C₂₂H₂₈I₄N₄O₂PtS₂ (P1̄)
functional: r²SCAN+rVV10
unit-cell volume: 740.2 Å³
number of formula units Z: 1
volume per atom: 11.75 Å³

chalcopyrite AgGaS2 (I-42d)
functional: PBEsol
volume of the conventional unit cell: 334.8 Å³
number of formula units Z: 4

Ag₃PSe₄ (I4̄2m)
functional: r²SCAN+rVV10
unit cell volume (Z = 2): 394.9 Å³
volume per atom: 24.68 Å³

Rh₃P₂ (P4̄m2)
functional: optPBE-vdW
conventional cell volume (5 atoms): 71.68 Å³

Cu₂NiSn (P4/nmm)
functional: vdW-DF-C09
remark: doubtful: it relaxed to a cell whose proportions differ from the given one's by over 8%
conventional cell volume: 108.8 Å³
number of formula units Z: 2

cryolite (trisodium hexafluoroaluminate)
functional: r2SCAN
cell volume: 230.4 Å³
number of atoms in the cell: 20

zirconium triselenide (P2₁/m)
functional: LAK
volume of the conventional unit cell: 208.2 Å³
number of atoms in the cell: 8
volume per atom: 26.02 Å³

Ca₃MgO₄ (I4̄3m)
functional: r2SCAN
unit-cell volume (Z = 8): 812.8 Å³

In2Zn2O5 (P-3m1)
functional: rev-vdW-DF2
unit-cell volume (9 atoms): 109.1 Å³
volume per atom: 12.12 Å³

pyrite-type platinum diantimonide (Pa3̄)
functional: PBE
unit cell volume: 281.4 Å³
number of atoms in the cell: 12
volume per atom: 23.45 Å³

Ta3Cu2 (I4/mmm)
functional: r2SCAN
unit cell volume (Z = 2): 155.6 Å³

Au4In4Te3Se5 (P1)
functional: r2SCAN
cell volume: 498.9 Å³
number of atoms in the cell: 16
volume per atom: 31.18 Å³